First-principles data

Compound & Symmetry & Functional & Remark & Result \\
\hline
orthorhombic IPdSe2 & Pmma, no. 51 & optB86b-vdW & - & cell volume V 196.6 Å³; number of atoms in the cell 8; volume per atom 24.57 Å³ \\
orthorhombic scandium yttrium nitride (Sc2YN3) & Pmmn, no. 59 & r2SCAN meta-GGA & - & cell volume V (Z = 2) 150.6 Å³; volume per atom 12.55 Å³ \\
tetragonal intermetallic Ba4AgZn & P4/mmm, no. 123 & HSE03+SOC & - & cell volume V 268.5 Å³; number of atoms in the cell 6 \\
orthorhombic lead titanium hafnium oxide (Pb2TiHfO6) & Amm2, no. 38 & DFT (PBEsol) & doubtful & cell volume V 266.9 Å³; number of formula units Z 2 \\
Cu2FeGeSe4 & I-42m & r2SCAN meta-GGA & - & cell volume V (Z = 2) 346.4 Å³ \\
rhombohedral CdPSSc & R3m, no. 160 & DFT-LDA & - & cell volume V (hexagonal axes, Z = 3) 289.0 Å³; volume per atom 24.08 Å³ \\
NbV2Ge2Si4 & Fmm2 & PET-OMAD-S (machine-learned potential) & - & cell volume V (Z = 4) 495.4 Å³ \\
monoclinic yttrium magnesium manganese oxide (Y2MgMnO6) & P2_1/c, no. 14 & r2SCAN+U & - & cell volume V (Z = 2) 217.6 Å³; volume per atom 10.88 Å³ \\